DFT results

Compound	Symmetry	Functional	E_form [eV per atom]
CeS3	P2_1/m, no. 11	r2SCAN+rVV10	-1.56
Fe15O16	P1, no. 1	r2SCAN+U	-1.43
Pt4Rh4V	I4/mmm, no. 139	PET-MAD-S 1.6 (machine-learned potential)	-0.30
CoCuSe4	P2_1/c, no. 14	r2SCAN	-0.23